Computed values

monoclinic NpScNa2Te4 (space group P2/m) was studied in r2SCAN+rVV10, where its main component V_zz of the EFG tensor at Sc equals -0.51 ×10²¹ V/m², its EFG asymmetry (Sc) equals 0.63, its Sc NQCC (absolute value) equals 2.71 MHz and its highest zero-field quadrupole resonance frequency of the Sc nuclei equals 0.556 MHz.

monoclinic PdAg2F5 (space group C2/c) was studied in DFT-r2SCAN, where its main component V_zz of the EFG tensor at Ag equals 5.52 ×10²¹ V/m² and its EFG asymmetry (Ag) equals 0.21.

Within DFT-r2SCAN, RhGeSb (space group P21/c) is found to have a main component V_zz of the EFG tensor at Rh of -1.60 ×10²¹ V/m², an EFG asymmetry (Rh) of 0.84, a main component V_zz of the EFG tensor at Ge of -15.0 ×10²¹ V/m², an EFG asymmetry (Ge) of 0.19, a Ge NQCC (absolute value) of 71.3 MHz and a highest zero-field quadrupole resonance frequency of the Ge nuclei of 11.8 MHz.

monoclinic Sn5Al2Ca5 (space group C2/m) was studied in DFT-r2SCAN, where its main component V_zz of the EFG tensor at Al equals 2.30 ×10²¹ V/m², its EFG asymmetry (Al) equals 0.48, its Al NQCC (absolute value) equals 8.16 MHz and its highest zero-field quadrupole resonance frequency of the Al nuclei equals 2.35 MHz.